Computed values

In2Al2N3P (Pmm2) was studied in GGA-PBEsol, where its calculated band-gap energy equals 0.0 eV. Within r²SCAN, Ba2AgH6 (Fm-3m) is found to have a formation enthalpy of -0.3 eV per atom. Within PBE+D3, La2S2Te (I4/mmm) is found to have a cell volume per atom of 30 A^3/atom. Within r²SCAN, AgPdZr2F11 (C2/m) is found to have a magnetization M of 0.0 μB/atom. LiGaAl (Cmmm) was studied in r²SCAN, where its ρ equals 3.65 g/cm3, its atomization energy per atom equals 2.85 eV per atom and its D(E_F) equals 0.26 per eV per atom. Within GGA-PBEsol, RhIrAl2 (P4/mmm) is found to have a B_0 of 230 GPa. HgI4 (C2/c) was studied in r2SCAN+rVV10, where its ρ equals 5.60 g/cm3, its atomization energy per atom equals 1.44 eV per atom and its D(E_F) equals 0.18 per eV per atom. Within r²SCAN, CaAu2O4 (I4_1/a) is found to have a calculated band-gap energy of 2.0 eV. MgCd (P-6m2) (no spin) was studied in r²SCAN, where its ρ equals 5.29 g/cm3, its atomization energy per atom equals 1.45 eV per atom and its D(E_F) equals 0.30 per eV per atom. Within r²SCAN, B2NP (P3m1) is found to have a direction-averaged hole mass m_h (harmonic mean) of 0.313 m_e. Within DFT-LDA, Zr2Ga (I4/mcm) (keeping the Zr2Ni lattice) is found to have a density of electronic states g(E) within roughly 0.2 eV on either side of the Fermi level of 0.772 states/eV per atom. Within HSE, SrHF (P-62m) is found to have a calculated band-gap energy of 5.8 eV. Within r2SCAN+rVV10, Na2CuAlP2 (Ibam) is found to have a formation enthalpy of -0.6 eV per atom. MgBeSi2N4 (Pc) was studied in r²SCAN, where its ion-clamped dielectric constant equals 4.19, its frequency of the lowest-lying optic mode at the zone centre equals 241 cm^-1 and its maximum phonon frequency ω_max at Γ (with NAC) equals 1070 cm^-1. Within r²SCAN, RbKP3 (Fmmm) is found to have an electron band mass of 0.72 m_e. diaspore (AlO(OH)) (Pnma) was studied in HSE, where its calculated band-gap energy equals 7.6 eV. Within VASP (PBEsol with hybrid band edges), Si–45% Ge alloy with boron doping of 10^15.1 cm⁻³, grown at 700 °C under a hydrogen partial pressure of 10^−2 bar and post-annealed at 675 °C is found to have a log10 of the hole concentration in cm⁻³ of 15.10 and a log10 of the solubility limit in cm⁻³ of 18.74. Within HSE06 defect energies in mass action, the 4H polytype of SiC containing 10^18.4 Al dopant atoms/cm³ after 1700 °C growth in a 10^−1 bar hydrogen ambient with anion share 1 followed by annealing at 1200 °C (remark: hydrogen from H2 or its compound with the anion, whichever gives it the lower chemical potential; in holes, at the solubility limit) is found to have a log10 doping limit (cm⁻³) of 18.47. K2PdBr4 (P4/mmm) (+3% uniaxial strain along [001]) was studied in SCAN (remark: doubtful), where its direction-averaged hole mass m_h (harmonic mean) equals 3.560 m_e. BaCu2O2 (I4/mmm) was studied in PBEsol+U, where its electron band mass equals 0.24 m_e. Within r²SCAN, Fe11Si5 (Pm-3m) is found to have a ρ of 7.39 g/cm3, an atomization energy per atom of 4.83 eV per atom and a D(E_F) of 0.53 per eV per atom. zinc-blende CdS (F-43m) (at 4 GPa) was studied in GW (G0W0@PBE), where its calculated lowest direct band-gap energy E_dir equals 2.081 eV. In experiments on CdS (sphalerite, F-43m) at ambient pressure, the band gap is 2.42 eV (298 K). TiV2Al (P42/mmc) was studied in GGA-PBE, where its cell volume per atom equals 15 A^3/atom. KO3Cl phase II (R3m) was studied in GGA-PBEsol, where its Hill-averaged shear modulus G_H equals 10.79 GPa, its polycrystalline Young's modulus (Hill) equals 26.68 GPa, its C11 equals 41.85 GPa, its C12 equals 13.04 GPa, its C13 equals 12.25 GPa and its C33 equals 14.77 GPa.